First-principles data

Q: What does SCAN give for MgTiN2 (R-3m)?
A: The total spin moment is 0.00 μB/formula unit.

Task: estimate the revM11 result for LaNdAl2O2Se4 (Cm) (remark: another spin order may be lower).
Answer: total spin moment 3.0 μB/formula unit

Q: What does HSE06 hybrid DFT give for lithium magnesium germanate (Li2MgGeO4) (Pmn21)?
A: The total spin moment is 0.00 μB/formula unit.

Task: estimate the HSE06 hybrid DFT result for ZnNi9O10 (P-1).
Answer: total spin moment 2.0 μB/formula unit

Q: What does r2SCAN+U give for CuPt2GaO6 (C2/m)?
A: The total spin moment is 0.00 μB/formula unit.

Q: What does r2SCAN+rVV10 give for BiAl2Se4 (P4/nnc)?
A: The total spin moment is 0.00 μB/formula unit.

Task: estimate the DFT (PBEsol) result for Fe5Ni4Ir2Ga (P1) (remark: another spin order may be lower).
Answer: total spin moment 14.68 μB/formula unit

Task: estimate the r2SCAN meta-GGA result for CrMo2Pt6Zn3 (Cmmm) (remark: not the ground state).
Answer: total spin moment 3.39 μB/formula unit

Task: estimate the r2SCAN+rVV10 result for Cs2Sn2Se5 (C2).
Answer: total spin moment 0.00 μB/formula unit

Task: estimate the PBE+U result for spinel tricobalt tetrasulfide (remark: in its own antiferromagnetic order).
Answer: total spin moment 0.00 μB/formula unit

Q: What does r2SCAN meta-GGA give for MoCo3 (R-3m) (remark: other calculations of this phase find no net moment)?
A: The total spin moment is 1.58 μB/formula unit.

Q: What does r2SCAN meta-GGA give for Ta4Nb3C6 (R3)?
A: The total spin moment is 0.00 μB/formula unit.

Task: estimate the DFT (PBEsol) result for Cs2MgMnF6 (P4/mmm) (remark: other calculations of this phase find no net moment).
Answer: total spin moment 5.0 μB/formula unit

Task: estimate the HSE06 hybrid DFT result for LiCoF4 (Cmmm) (remark: not the ground state).
Answer: total spin moment 0.00 μB/formula unit

Task: estimate the HSEsol result for Cs3SbO3 (P213).
Answer: total spin moment 0.00 μB/formula unit

Q: What does r2SCAN+rVV10 give for Sc4Sb3S (R-3m)?
A: The total spin moment is 0.00 μB/formula unit.

Task: estimate the optB86b-vdW result for SbI3Br2Cl6 (P-1).
Answer: total spin moment 0.00 μB/formula unit

Q: What does r2SCAN meta-GGA give for Ag2ZnGaS4 (I-4)?
A: The total spin moment is 0.00 μB/formula unit.

Q: What does r2SCAN meta-GGA give for WMn3Ni12 (P4/mmm) (remark: the magnetic order is undecided)?
A: The total spin moment is 0.00 μB/formula unit.

Task: estimate the HSE06 hybrid DFT result for Ca2CdSb2 (Cmc21).
Answer: total spin moment 0.00 μB/formula unit

Task: estimate the r2SCAN meta-GGA result for BaIn4P4 (P-3m1).
Answer: total spin moment 0.00 μB/formula unit

Task: estimate the r2SCAN meta-GGA result for Mn2IrPd (P4/mmm).
Answer: total spin moment 0.31 μB/formula unit

Task: estimate the rev-vdW-DF2 result for SnSiSe3 (Ibam).
Answer: total spin moment 0.00 μB/formula unit

Q: What does r2SCAN meta-GGA give for RbMn2FeS4 (P2)?
A: The total spin moment is 5.00 μB/formula unit.